Computed values

When V<sub>2</sub>TaO<sub>6</sub> (space group P1) is calculated with HSE06, on the structure from r2SCAN+U, the high-frequency dielectric constant is 5.08.

We ran r²SCAN on Al<sub>3</sub>PdIr<sub>2</sub>Hf<sub>3</sub> (space group P-62m) and found that its formation energy is -0.9 eV/atom.